First-principles data

According to r²SCAN, monoclinic InGe2 [C2/m] has a density of states N(E) averaged over approximately EF ± 0.2 eV of 0.447 states/eV per atom and a Fermi-surface average of vF of 11.55 10⁵ m/s. According to HSE, tetragonal Ru2ZrN [P4/nmm] (at the lattice parameters of ZrNb2N) has a density of states N(E) averaged over approximately EF ± 0.2 eV of 0.415 states/eV per atom, an electron spin polarization in an energy window around EF of 1.39 % and a largest atomic spin magnetic moment of 1.006 Bohr magnetons. According to HSE, orthorhombic InRh3Mg2 [Cmmm] (uniaxial strain ∥ [100]: -2.25%, transverse dimensions constant) has a density of states N(E) averaged over approximately EF ± 0.2 eV of 0.309 states/eV per atom, an E_strain of 6.240 meV per atom and a tension-positive uniaxial stress of -6.082 GPa. According to r²SCAN, Ru2Co2Ni [I4mm] has a density of states N(E) averaged over approximately EF ± 0.2 eV of 1.083 states/eV per atom, an electron spin polarization in an energy window around EF of -20.26 % and a largest atomic spin magnetic moment of 2.018 Bohr magnetons.